We ran r2SCAN meta-GGA on the Bi6Cr2O15(110) surface (space group Ccc2, orthorhombic) (O-terminated, with Cr, O, O, O, Bi, O and Bi beneath) and found that its E_SS − E_V (filled surface states) is 0.35 eV and its scalar surface stress ½ Tr f (positive if tensile) is 0.1 N/m.

We ran r2SCAN meta-GGA on the lutetium titanate(110) surface (space group C2/m, monoclinic) (O-terminated, with O and Lu beneath) and found that its E_SS − E_V (filled surface states) is 0.46 eV and its scalar surface stress ½ Tr f (positive if tensile) is 1.5 N/m.

When the KNiGa2(PO4)3·2H2O(20-1) surface (space group C2/c, monoclinic) (O-terminated, with O, O and O beneath) is calculated with r2SCAN+U, the E_SS − E_V (filled surface states) is 0.50 eV, the E_CBM − E_SS (lowest unoccupied surface state) is 0.75 eV and the scalar surface stress ½ Tr f (positive if tensile) is 2.1 N/m.

We ran r2SCAN+U on the (110) surface plane of cesium hexafluorocobaltate(IV) (space group Fm-3m, cubic) (terminated by 2 F, with Cs2CoF2 beneath) and found that its E_SS − E_V (filled surface states) is 0.32 eV and its scalar surface stress ½ Tr f (positive if tensile) is 0.1 N/m.

We ran r2SCAN+rVV10 on the La2OSe2(001) surface (space group Pnma, orthorhombic) (Se-terminated, with La, La, O, Se and Se beneath) and found that its E_SS − E_V (filled surface states) is 0.16 eV and its scalar surface stress ½ Tr f (positive if tensile) is -0.3 N/m.

When the TiVO4(001) surface (space group C2/m, monoclinic) (O-terminated, with O and Ti beneath) is calculated with r2SCAN+U, the E_SS − E_V (filled surface states) is 0.41 eV and the scalar surface stress ½ Tr f (positive if tensile) is 4.4 N/m.

We ran r2SCAN meta-GGA on the BaAl4S7(010) surface (space group Pmn21, orthorhombic) (BaS3-terminated, with 2 Al beneath) and found that its E_SS − E_V (filled surface states) is 1.06 eV and its scalar surface stress ½ Tr f (positive if tensile) is 0.0 N/m.

When the NaPr2IrO6(010) surface (space group P21/c, monoclinic) (O-terminated, with O beneath) is calculated with r2SCAN meta-GGA (remark: 4f levels left out), the E_SS − E_V (filled surface states) is 0.13 eV and the scalar surface stress ½ Tr f (positive if tensile) is -0.3 N/m.